At the BEEF-vdW level, In₃B₂As₅ (No. 44) shows a cell volume V of 453.5 Å³, a number of atoms in the cell of 20 and a volume per atom of 22.67 Å³. At the MACE-MPA-0 (machine-learned potential) level, Hf3Mg2 (R-3m) shows a cell volume V (hexagonal axes) of 324.3 Å³ and a number of atoms in the cell of 15. According to MS1, NiAuSb (No. 216) has a cell volume V (Z = 4) of 214.0 Å³ and a volume per atom of 17.83 Å³. At the PET-MAD-S 1.6 (machine-learned potential) level, Ta8Mo (I4/mmm) shows a cell volume V of 321.6 Å³ and a number of formula units Z of 2. At the r²SCAN+rVV10 level, Sc₂CuTe₂F₄ (No. 14) shows a cell volume V of 1486 Å³ and a number of formula units Z of 8. According to r²SCAN, Sn₃(PO₄)₂ (stannous phosphate) (No. 14) has a cell volume V (52 atoms) of 899.6 Å³ and a volume per atom of 17.30 Å³. At the PET-OMat-S (machine-learned potential) level, Bi₂CdSr₂ (No. 36) shows a cell volume V of 728.3 Å³ and a number of atoms in the cell of 20. According to PBEsol, Ca6Sn2O (Fm-3m) has a cell volume V of 924.2 Å³ and a number of formula units Z of 4. According to r²SCAN, Cu₆AgCo (No. 10) has a cell volume V (Z = 1) of 98.30 Å³. At the r²SCAN level, PdLi₃ (No. 225) shows a cell volume V (Z = 4) of 231.5 Å³ and a volume per atom of 14.47 Å³. According to r²SCAN+rVV10, CrCoFr₂S₄ (No. 70) has a cell volume V (Z = 8) of 1889 Å³ and a volume per atom of 29.52 Å³. At the PET-OMat-S (machine-learned potential) level, Hf₃SiNb₂N₆ (No. 164) shows a cell volume V of 131.2 Å³ and a number of atoms in the cell of 12. At the PBEsol level, RuCaO₄F (No. 12) shows a cell volume V of 476.0 Å³ and a number of formula units Z of 4. At the PBEsol level, InIrHfMg (No. 216) shows a cell volume V (Z = 4) of 278.8 Å³ and a volume per atom of 17.42 Å³. According to r²SCAN+rVV10, SrCuRuGe2 (I-4m2) has a cell volume V of 186.6 Å³ and a number of formula units Z of 2. According to Stillinger-Weber (force field), HgCd₂Te₃ (No. 31) has a cell volume V (Z = 2) of 406.6 Å³.